Simulation summary

| compound | space group | system | theory | result |
|---|---|---|---|---|
| MnGaTaO6 | P4_2nm, tetragonal | calculated at 600 K | r2SCAN+U | a-axis lattice thermal conductivity of a single 100 nm grain 3.8 W m⁻¹ K⁻¹; b-axis lattice thermal conductivity of a single 100 nm grain 3.8 W m⁻¹ K⁻¹; lattice contribution to the thermal conductivity along c within one grain of size 100 nm 3.5 W m⁻¹ K⁻¹ |
| W2Se3S | P-6m2 | at 300 K | r2SCAN+rVV10 | lattice thermal conductivity (κl) along [100] 77 W m⁻¹ K⁻¹; phonon thermal conductivity along b 77 W m⁻¹ K⁻¹; c-axis phonon thermal conductivity kph 1.3 W m⁻¹ K⁻¹ |
| HfZr2STe5 | Cm, monoclinic | isolated sheet, 2-layer stack | rev-vdW-DF2 | mean density of states in a window of roughly ±0.2 eV centred on EF 0.261 states/eV per atom |
| Sc6CBi2 | Fm-3m, cubic | - | r2SCAN | Sc 3d PDOS at EF (states/eV/Sc atom) 0.76; C 2p PDOS at EF (states/eV/C atom) 0.052; Bi 6s PDOS at EF (states/eV/Bi atom) 0.015; Bi 6p PDOS at EF (states/eV/Bi atom) 0.051 |